Calculated properties

AgZnAsS$_3$ (Cc) by r2SCAN => nearest neighbours (As–S) 2.25 Å, nearest neighbours (Zn–S) 2.32 Å, nearest neighbours (Ag–S) 2.54 Å
Nb$_2$Te (P4/nmm), (001) surface plane by r²SCAN+D4 => surface energy 0.20 J/m²
CdNb$_2$O$_6$ (C2/m) by MVS => hole mass (harmonic mean over directions) 1.249 m_e
perovskite CaHfS$_3$, Nb replacing Hf by r²SCAN with HSE06 band edges (remark: further charges may be stable) => transition level above valence band (+1/0) 1.41 eV, transition level below conduction band (+1/0) 0.93 eV, transition level above valence band (0/-1) 1.80 eV, transition level below conduction band (0/-1) 0.54 eV, transition level above valence band (-1/-2) 2.19 eV, transition level below conduction band (-1/-2) 0.15 eV
Sn$_{0.72}$In$_{0.28}$O$_{1.86}$ glass by r²SCAN+rVV10 (remark: a learned potential made the glass) => density 6.70 g/cm³
V2CrMnSi (Cm) by r2SCAN => bulk modulus 126 GPa
MgRhP (P-62m) by r2SCAN => interband ε2 (3 eV) 12, interband ε2 (5 eV) 8.1
C3H12N12O3 (P-1) by HSE06 => theoretical least direct gap 4.58 eV, theoretical band gap with spin-orbit coupling 4.49 eV